First-principles data

When negative charge carriers (e⁻) in α-BaCu2S2 is calculated with HSE06 + SOC, the Seebeck coefficient at 300 K (doping 1e+18 per cm³) is -535 μV/K, the Seebeck coefficient at 300 K (doping 1e+19 per cm³) is -338 μV/K, the Seebeck coefficient at 300 K (doping 1e+20 per cm³) is -148 μV/K and the Seebeck coefficient at 300 K (doping 1e+21 per cm³) is -33 μV/K.
We ran r2SCAN + SOC on hole transport in hexagonal La3(TeO6)(BO3) [P6_3, hexagonal] (remark: The holes are so heavy that they may hop rather than move in bands, which the calculation assumes) and found that its Seebeck coefficient at 300 K (doping 1e+18 per cm³) is 776 μV/K, its Seebeck coefficient at 300 K (doping 1e+19 per cm³) is 578 μV/K, its Seebeck coefficient at 300 K (doping 1e+20 per cm³) is 380 μV/K and its Seebeck coefficient at 300 K (doping 1e+21 per cm³) is 188 μV/K.
When negative charge carriers (e⁻) in orthorhombic YBi3V4O16 (yttrium bismuth vanadium oxide) [C222, orthorhombic] is calculated with HSE06 + SOC, the Seebeck coefficient at 300 K (doping 1e+18 per cm³) is -675 μV/K, the Seebeck coefficient at 300 K (doping 1e+19 per cm³) is -477 μV/K, the Seebeck coefficient at 300 K (doping 1e+20 per cm³) is -280 μV/K and the Seebeck coefficient at 300 K (doping 1e+21 per cm³) is -89 μV/K.
We ran HSE06 + SOC on negative charge carriers (e⁻) in tetragonal SrS2 (strontium disulfide) [I4/mcm, tetragonal] and found that its Seebeck coefficient at 300 K (doping 1e+18 per cm³) is -577 μV/K, its Seebeck coefficient at 300 K (doping 1e+19 per cm³) is -380 μV/K, its Seebeck coefficient at 300 K (doping 1e+20 per cm³) is -194 μV/K and its Seebeck coefficient at 300 K (doping 1e+21 per cm³) is -69 μV/K.
When negative charge carriers (e⁻) in tetragonal MgTiNi2Sb2 (magnesium titanium nickel antimonide) [I-42d, tetragonal] is calculated with HSE06 + SOC, the Seebeck coefficient at 300 K (doping 1e+18 per cm³) is -569 μV/K, the Seebeck coefficient at 300 K (doping 1e+19 per cm³) is -372 μV/K, the Seebeck coefficient at 300 K (doping 1e+20 per cm³) is -187 μV/K and the Seebeck coefficient at 300 K (doping 1e+21 per cm³) is -60 μV/K.
We ran HSE06 + SOC on negative charge carriers (e⁻) in monoclinic Cd2OS [Cm, monoclinic] and found that its Seebeck coefficient at 300 K (doping 1e+18 per cm³) is -256 μV/K, its Seebeck coefficient at 300 K (doping 1e+19 per cm³) is -96 μV/K and its Seebeck coefficient at 300 K (doping 1e+20 per cm³) is -26 μV/K.
We ran r2SCAN + SOC on negative charge carriers (e⁻) in monoclinic Sr2InTaO6 (strontium indium tantalum oxide) [C2/m, monoclinic] and found that its Seebeck coefficient at 300 K (doping 1e+18 per cm³) is -442 μV/K, its Seebeck coefficient at 300 K (doping 1e+19 per cm³) is -249 μV/K, its Seebeck coefficient at 300 K (doping 1e+20 per cm³) is -91 μV/K and its Seebeck coefficient at 300 K (doping 1e+21 per cm³) is -60 μV/K.
We ran HSE06 + SOC on negative charge carriers (e⁻) in orthorhombic ordered BaTe0.5Se0.5 [Pmmn, orthorhombic] and found that its Seebeck coefficient at 300 K (doping 1e+18 per cm³) is -486 μV/K, its Seebeck coefficient at 300 K (doping 1e+19 per cm³) is -292 μV/K, its Seebeck coefficient at 300 K (doping 1e+20 per cm³) is -120 μV/K and its Seebeck coefficient at 300 K (doping 1e+21 per cm³) is -30 μV/K.
When negative charge carriers (e⁻) in monoclinic PtGe2Te2Se2 [C2/m, monoclinic] is calculated with HSE06 + SOC, the Seebeck coefficient at 300 K (doping 1e+18 per cm³) is -258 μV/K, the Seebeck coefficient at 300 K (doping 1e+19 per cm³) is -137 μV/K, the Seebeck coefficient at 300 K (doping 1e+20 per cm³) is -99 μV/K and the Seebeck coefficient at 300 K (doping 1e+21 per cm³) is -46 μV/K.
When hole transport in alpha-gold monoselenide [C2/m, monoclinic] is calculated with r2SCAN + SOC (remark: The undoped crystal's own electrons and holes change the coefficient by 10 μV/K or more up to 10²¹ per cm³ at 300 K, up to 10²¹ at 600 K and up to 10²¹ at 900 K, and the second set's often at heavier doping and lower temperature too. Those values, of which some even have their sign reversed, hang on the overlap, and on giving electrons and holes the same relaxation time. r2SCAN can close a real gap. HSE06 gives these bands no gap), the Seebeck coefficient at 300 K (doping 1e+20 per cm³) is -4 μV/K and the Seebeck coefficient at 300 K (doping 1e+21 per cm³) is 1 μV/K.
We ran HSE06 + SOC on negative charge carriers (e⁻) in 2H-silver gallium oxide [P6_3/mmc, hexagonal] and found that its Seebeck coefficient at 300 K (doping 1e+18 per cm³) is -370 μV/K, its Seebeck coefficient at 300 K (doping 1e+19 per cm³) is -183 μV/K and its Seebeck coefficient at 300 K (doping 1e+20 per cm³) is -55 μV/K.
We ran HSE06 + SOC on negative charge carriers (e⁻) in monoclinic Ba3MoO6 (barium molybdenum oxide) [P2_1/c, monoclinic] and found that its Seebeck coefficient at 300 K (doping 1e+18 per cm³) is -528 μV/K, its Seebeck coefficient at 300 K (doping 1e+19 per cm³) is -335 μV/K, its Seebeck coefficient at 300 K (doping 1e+20 per cm³) is -174 μV/K and its Seebeck coefficient at 300 K (doping 1e+21 per cm³) is -60 μV/K.
We ran r2SCAN + SOC on negative charge carriers (e⁻) in tetragonal Ba2Ca2P2O [I4/mmm, tetragonal] (remark: The undoped crystal's own electrons and holes change the coefficient by 10 μV/K or more up to 10¹⁸ per cm³ at 900 K, and the second set's often at heavier doping and lower temperature too. Those values hang on the gap, and on giving electrons and holes the same relaxation time. r2SCAN usually makes a gap too narrow. HSE06 gives these bands a gap of 1.09 eV) and found that its Seebeck coefficient at 300 K (doping 1e+18 per cm³) is -359 μV/K, its Seebeck coefficient at 300 K (doping 1e+19 per cm³) is -174 μV/K and its Seebeck coefficient at 300 K (doping 1e+20 per cm³) is -55 μV/K.
When hole transport in rhombohedral InSnTe (indium tin telluride) [R-3m, rhombohedral] is calculated with HSE06 + SOC, the Seebeck coefficient at 300 K (doping 1e+18 per cm³) is 286 μV/K, the Seebeck coefficient at 300 K (doping 1e+19 per cm³) is 144 μV/K and the Seebeck coefficient at 300 K (doping 1e+20 per cm³) is 59 μV/K.
We ran r2SCAN + SOC on negative charge carriers (e⁻) in pyrochlore lanthanum hafnate and found that its Seebeck coefficient at 300 K (doping 1e+18 per cm³) is -791 μV/K, its Seebeck coefficient at 300 K (doping 1e+19 per cm³) is -593 μV/K, its Seebeck coefficient at 300 K (doping 1e+20 per cm³) is -395 μV/K and its Seebeck coefficient at 300 K (doping 1e+21 per cm³) is -198 μV/K.
We ran r2SCAN + SOC on negative charge carriers (e⁻) in monoclinic BiTeSe [C2/m, monoclinic] (remark: The undoped crystal's own electrons and holes change the coefficient by 10 μV/K or more up to 10¹⁹ per cm³ at 300 K, up to 10²⁰ at 600 K and up to 10²⁰ at 900 K, and the second set's often at heavier doping and lower temperature too. Those values, of which some even have their sign reversed, hang on the gap, and on giving electrons and holes the same relaxation time. r2SCAN usually makes a gap too narrow. HSE06 gives these bands a gap of 0.04 eV) and found that its Seebeck coefficient at 300 K (doping 1e+18 per cm³) is 21 μV/K, its Seebeck coefficient at 300 K (doping 1e+19 per cm³) is -175 μV/K, its Seebeck coefficient at 300 K (doping 1e+20 per cm³) is -117 μV/K and its Seebeck coefficient at 300 K (doping 1e+21 per cm³) is -20 μV/K.
When negative charge carriers (e⁻) in orthorhombic Mg2TiGeN4 [Pmn2_1, orthorhombic] is calculated with HSE06 + SOC, the Seebeck coefficient at 300 K (doping 1e+18 per cm³) is -545 μV/K, the Seebeck coefficient at 300 K (doping 1e+19 per cm³) is -348 μV/K, the Seebeck coefficient at 300 K (doping 1e+20 per cm³) is -160 μV/K and the Seebeck coefficient at 300 K (doping 1e+21 per cm³) is -44 μV/K.
When electrons in Ba3SiO5 [I4/mcm] is calculated with HSE06 + SOC, the Seebeck coefficient at 300 K (doping 1e+18 per cm³) is -652 μV/K, the Seebeck coefficient at 300 K (doping 1e+19 per cm³) is -455 μV/K, the Seebeck coefficient at 300 K (doping 1e+20 per cm³) is -265 μV/K and the Seebeck coefficient at 300 K (doping 1e+21 per cm³) is -95 μV/K.
When holes in AuPO4 [C2/c] is calculated with r2SCAN + SOC, the Seebeck coefficient at 300 K (doping 1e+18 per cm³) is 761 μV/K, the Seebeck coefficient at 300 K (doping 1e+19 per cm³) is 563 μV/K, the Seebeck coefficient at 300 K (doping 1e+20 per cm³) is 366 μV/K and the Seebeck coefficient at 300 K (doping 1e+21 per cm³) is 176 μV/K.
We ran HSE06 + SOC on negative charge carriers (e⁻) in orthorhombic Rb2LiAsO4 [Cmc2_1, orthorhombic] and found that its Seebeck coefficient at 300 K (doping 1e+18 per cm³) is -391 μV/K, its Seebeck coefficient at 300 K (doping 1e+19 per cm³) is -202 μV/K and its Seebeck coefficient at 300 K (doping 1e+20 per cm³) is -62 μV/K.
We ran r2SCAN + SOC on hole transport in monoclinic Ag2CO3 (silver carbonate) [P2_1/m, monoclinic] (remark: The undoped crystal's own electrons and holes change the coefficient by 10 μV/K or more up to 10¹⁸ per cm³ at 600 K and up to 10¹⁹ at 900 K, and the second set's often at heavier doping and lower temperature too. Those values hang on the gap, and on giving electrons and holes the same relaxation time. r2SCAN usually makes a gap too narrow. HSE06 gives these bands a gap of 1.87 eV) and found that its Seebeck coefficient at 300 K (doping 1e+18 per cm³) is 635 μV/K, its Seebeck coefficient at 300 K (doping 1e+19 per cm³) is 437 μV/K, its Seebeck coefficient at 300 K (doping 1e+20 per cm³) is 246 μV/K and its Seebeck coefficient at 300 K (doping 1e+21 per cm³) is 83 μV/K.
We ran r2SCAN + SOC on negative charge carriers (e⁻) in hexagonal TmCuGe (thulium copper germanide) [P6_3/mmc, hexagonal] (remark: The undoped crystal's own electrons and holes change the coefficient by 10 μV/K or more up to 10²¹ per cm³ at 300 K, up to 10²¹ at 600 K and up to 10²¹ at 900 K, and the second set's often at heavier doping and lower temperature too. Those values hang on the overlap, and on giving electrons and holes the same relaxation time. r2SCAN can close a real gap. In the DFT code and without spin-orbit coupling, HSE06 gives these bands no gap) and found that its Seebeck coefficient at 300 K (doping 1e+18 per cm³) is -12 μV/K, its Seebeck coefficient at 300 K (doping 1e+19 per cm³) is -12 μV/K, its Seebeck coefficient at 300 K (doping 1e+20 per cm³) is -12 μV/K and its Seebeck coefficient at 300 K (doping 1e+21 per cm³) is -13 μV/K.
We ran HSE06 + SOC on hole transport in orthorhombic Sr2ZnHfS5 (strontium zinc hafnium sulfide) [Cmc2_1, orthorhombic] and found that its Seebeck coefficient at 300 K (doping 1e+18 per cm³) is 488 μV/K, its Seebeck coefficient at 300 K (doping 1e+19 per cm³) is 295 μV/K and its Seebeck coefficient at 300 K (doping 1e+20 per cm³) is 143 μV/K.
We ran r2SCAN + SOC on hole transport in trigonal Ho2O2S (holmium oxysulfide) [P-3m1, trigonal] and found that its Seebeck coefficient at 300 K (doping 1e+18 per cm³) is 562 μV/K, its Seebeck coefficient at 300 K (doping 1e+19 per cm³) is 367 μV/K, its Seebeck coefficient at 300 K (doping 1e+20 per cm³) is 190 μV/K and its Seebeck coefficient at 300 K (doping 1e+21 per cm³) is 66 μV/K.
We ran HSE06 + SOC on hole transport in kermesite (antimony oxysulfide) and found that its Seebeck coefficient at 300 K (doping 1e+18 per cm³) is 563 μV/K, its Seebeck coefficient at 300 K (doping 1e+19 per cm³) is 365 μV/K, its Seebeck coefficient at 300 K (doping 1e+20 per cm³) is 170 μV/K and its Seebeck coefficient at 300 K (doping 1e+21 per cm³) is 25 μV/K.
When holes in Mg2InTaO6 [R3] is calculated with HSE06 + SOC, the Seebeck coefficient at 300 K (doping 1e+18 per cm³) is 680 μV/K, the Seebeck coefficient at 300 K (doping 1e+19 per cm³) is 483 μV/K, the Seebeck coefficient at 300 K (doping 1e+20 per cm³) is 294 μV/K and the Seebeck coefficient at 300 K (doping 1e+21 per cm³) is 140 μV/K.
When negative charge carriers (e⁻) in monoclinic PdSiSe3 [C2/m, monoclinic] is calculated with HSE06 + SOC, the Seebeck coefficient at 300 K (doping 1e+18 per cm³) is -461 μV/K, the Seebeck coefficient at 300 K (doping 1e+19 per cm³) is -268 μV/K, the Seebeck coefficient at 300 K (doping 1e+20 per cm³) is -108 μV/K and the Seebeck coefficient at 300 K (doping 1e+21 per cm³) is -37 μV/K.
We ran r2SCAN + SOC on negative charge carriers (e⁻) in monoclinic Tl2ZrS3 (thallium zirconium sulfide) [P2_1/m, monoclinic] (remark: The undoped crystal's own electrons and holes change the coefficient by 10 μV/K or more up to 10¹⁸ per cm³ at 900 K, and the second set's often at heavier doping and lower temperature too. Those values hang on the gap, and on giving electrons and holes the same relaxation time. r2SCAN usually makes a gap too narrow. HSE06 gives these bands a gap of 1.31 eV) and found that its Seebeck coefficient at 300 K (doping 1e+18 per cm³) is -622 μV/K, its Seebeck coefficient at 300 K (doping 1e+19 per cm³) is -424 μV/K, its Seebeck coefficient at 300 K (doping 1e+20 per cm³) is -231 μV/K and its Seebeck coefficient at 300 K (doping 1e+21 per cm³) is -61 μV/K.
We ran r2SCAN + SOC on hole transport in monoclinic C2H2BrN3Zn [P2_1/c, monoclinic] (remark: The holes are so heavy that they may hop rather than move in bands, which the calculation assumes) and found that its Seebeck coefficient at 300 K (doping 1e+18 per cm³) is 753 μV/K, its Seebeck coefficient at 300 K (doping 1e+19 per cm³) is 554 μV/K, its Seebeck coefficient at 300 K (doping 1e+20 per cm³) is 356 μV/K and its Seebeck coefficient at 300 K (doping 1e+21 per cm³) is 156 μV/K.
We ran HSE06 + SOC on negative charge carriers (e⁻) in orthorhombic Nb(S2)(P2S6) [Cmce, orthorhombic] and found that its Seebeck coefficient at 300 K (doping 1e+18 per cm³) is -609 μV/K, its Seebeck coefficient at 300 K (doping 1e+19 per cm³) is -411 μV/K, its Seebeck coefficient at 300 K (doping 1e+20 per cm³) is -222 μV/K and its Seebeck coefficient at 300 K (doping 1e+21 per cm³) is -57 μV/K.
We ran HSE06 + SOC on negative charge carriers (e⁻) in orthorhombic IrS2 (iridium disulfide) [Pnma, orthorhombic] and found that its Seebeck coefficient at 300 K (doping 1e+18 per cm³) is -535 μV/K, its Seebeck coefficient at 300 K (doping 1e+19 per cm³) is -337 μV/K, its Seebeck coefficient at 300 K (doping 1e+20 per cm³) is -147 μV/K and its Seebeck coefficient at 300 K (doping 1e+21 per cm³) is -75 μV/K.
When negative charge carriers (e⁻) in orthorhombic K2AgAs (potassium silver arsenide) [Cmcm, orthorhombic] is calculated with HSE06 + SOC, the Seebeck coefficient at 300 K (doping 1e+18 per cm³) is -410 μV/K, the Seebeck coefficient at 300 K (doping 1e+19 per cm³) is -218 μV/K, the Seebeck coefficient at 300 K (doping 1e+20 per cm³) is -79 μV/K and the Seebeck coefficient at 300 K (doping 1e+21 per cm³) is -32 μV/K.